Formula	Symmetry	Case	Method	Remark	Result
V<sub>2</sub>BC	Cmcm	-	r2SCAN	-	3d-projected local density of states at the Fermi level per eV per vanadium atom 0.88; 2p-projected local density of states at the Fermi level per eV per boron atom 0.061; 2p-projected local density of states at the Fermi level per eV per carbon atom 0.11
BaCaMnO<sub>4</sub>	I4mm	+1% uniaxial strain parallel to [001]	r2SCAN	doubtful	effective mass of electrons 0.41 m0
TiRu<sub>5</sub>Ga<sub>4</sub>	P4/mmm	-	r2SCAN	-	logarithmic volume derivative of the magnetic moment 18.0; modulus of hydrostatic compression 226 GPa
Mg<sub>3</sub>Hf<sub>4</sub>Zr<sub>2</sub>	P-1	-	PBEsol	-	avg. distance from Hf to its 12 NNs 3.139 Å
CaFe<sub>2</sub>F<sub>10</sub>	Pc	-	r2SCAN+U and HSE06	-	elastic stiffness constant C<sub>44</sub> 21.0 GPa; elastic stiffness constant C<sub>55</sub> 13.4 GPa; elastic stiffness constant C<sub>66</sub> 21.2 GPa; elastic stiffness constant C<sub>15</sub> -0.8 GPa; elastic stiffness constant C<sub>25</sub> 2.1 GPa; elastic stiffness constant C<sub>35</sub> -14.2 GPa
CaLaIr	Pnma	-	r2SCAN	-	La quadrupolar coupling magnitude 31.4 MHz; frequency of the uppermost La NQR line 6.16 MHz
monoclinic HfO<sub>2</sub>	-	Ba–Sc complex (Ba<sub>Hf</sub>–Sc<sub>Hf</sub>)	r2SCAN	the host may rearrange around Ba_Hf–Sc_Hf(0); the host may rearrange around Ba_Hf(+1); a lower state of Ba_Hf(+1) may be missing	pairing energy for (Ba<sub>Hf</sub>–Sc<sub>Hf</sub>)<sup>0</sup> formed from Ba<sub>Hf</sub><sup>+</sup> + Sc<sub>Hf</sub><sup>-</sup> (energy cost of separating the pair) 0.94 eV
Sr<sub>2</sub>Ti<sub>2</sub>O<sub>5</sub>	Cmmm	-	r2SCAN+U	-	Ti quadrupolar coupling magnitude 18.2 MHz; frequency of the uppermost Ti NQR line 3.56 MHz